DFT results

compound; space group; case; theory; remark; result
KLuO2; P63/mmc; -; HSE06 hybrid DFT; -; lowest optical phonon frequency at Γ (imaginary shown as negative) 40.34 1/cm
AgAuN₄Te₂; P1̄, triclinic; -; r2SCAN+D3(BJ); -; lowest optical phonon frequency at Γ (imaginary shown as negative) 37.42 1/cm
SrRhGe₃; I4mm, tetragonal; at 7.5 GPa; DFT (PBEsol); -; lowest optical phonon frequency at Γ (imaginary shown as negative) 108.9 1/cm
CoGe₂ (cobalt digermanide); Pnnm, orthorhombic; on the lattice of IrGe2; DFT (PBEsol); -; lowest optical phonon frequency at Γ (imaginary shown as negative) 33.24 1/cm
IrGe; P63/mmc; -; PET-OMAD-S (machine-learned potential); -; lowest optical phonon frequency at Γ (imaginary shown as negative) 88.81 1/cm
Ti₈Hg; I4/mmm, tetragonal; -; DFT (PBEsol); -; lowest optical phonon frequency at Γ (imaginary shown as negative) 100.8 1/cm
ordered Si₀.₅Sn₀.₅; P6̄m2, hexagonal; -; DFT (PBEsol); -; "lowest optical phonon frequency at Γ (imaginary shown as negative) 43.26 1/cm; directionally averaged lattice thermal conductivity κ_L at room temperature 49.59 W/(m K); basal-plane (⊥ c) lattice thermal conductivity at room temperature 55.10 W/(m K); lattice thermal conductivity κ_L along c at room temperature 38.56 W/(m K); lattice thermal conductivity (κ_xx + κ_yy + κ_zz)/3 at room temperature with one isotope per element 56.90 W/(m K)"
cubic dimagnesium silicide; -; +3% biaxial strain in the (110) plane; HSE06 hybrid DFT; -; lowest optical phonon frequency at Γ (imaginary shown as negative) 235.1 1/cm
MgCdSeS; Pmm2, orthorhombic; -0.75% biaxial strain in the (001) plane; DFT (PBEsol); -; lowest optical phonon frequency at Γ (imaginary shown as negative) 40.93 1/cm
MgAg₂SiSe₄; I4̄, tetragonal; on the lattice of MgAg2SiS4; r2SCAN meta-GGA; -; "lowest optical phonon frequency at Γ (imaginary shown as negative) -46.30 1/cm; mean high-frequency relative permittivity 6.414; zero-frequency electronic refractive index (directional average) 2.533; optical anisotropy Δn (n_e − n_o) -0.092"
Cs₂AuAlH₆; Cm, monoclinic; on the lattice of Cs2AuGaH6; HSE06 hybrid DFT; doubtful: it relaxed to a cell whose proportions differ from the given one's by over 8%; lowest optical phonon frequency at Γ (imaginary shown as negative) 32.95 1/cm
Nb₃Mo; Immm, orthorhombic; -; HSE03; -; lowest optical phonon frequency at Γ (imaginary shown as negative) 169.7 1/cm